Simulation summary

With r²SCAN, we obtain for Ti5Mn [P4/mmm] a unit cell volume of 96.48 Å³ and a number of atoms in the cell of 6. Calculations on La2IrI2 [R-3m] with r²SCAN yield a volume of the unit cell (hexagonal axes, Z = 3) of 539.7 Å³ and a volume per atom of 35.98 Å³. With r²SCAN, we obtain for CaLa2Rh2 [P4/mbm] a unit cell volume (Z = 2) of 253.0 Å³. With PBEsol, we obtain for BiRu2AsO6 [R3] a conventional cell volume (hexagonal axes) of 346.0 Å³ and a number of formula units Z of 3. Calculations on Ag2Cu7Al3 [Imm2] with PBEsol yield a volume of the unit cell (24 atoms) of 310.4 Å³. With rev-vdW-DF2, we obtain for Bi8Te3 [R-3m] a conventional cell volume (hexagonal axes) of 1164 Å³, a number of atoms in the cell of 33 and a volume per atom of 35.27 Å³. Calculations on Pb7S3SeTe3 [R3m] with PBEsol yield a conventional cell volume (hexagonal axes) of 1222 Å³ and a number of atoms in the cell of 42. Calculations on Ti6ZnGa2 [C2/m] with r²SCAN yield a unit cell volume of 293.9 Å³ and a number of formula units Z of 2. Calculations on CuInMo2O8 [C2/m] with r²SCAN yield a unit-cell volume (Z = 2) of 380.2 Å³. Calculations on NiTe2 [R-3m] with rVV10 yield a unit cell volume (hexagonal axes, Z = 3) of 238.0 Å³. With r²SCAN, we obtain for Cu2Ga4P2Se3S [C2] a cell volume of 497.3 Å³ and a number of formula units Z of 2. Calculations on Sr4S3O [C2/m] with r²SCAN+rVV10 yield a unit-cell volume (16 atoms) of 392.2 Å³ and a volume per atom of 24.51 Å³.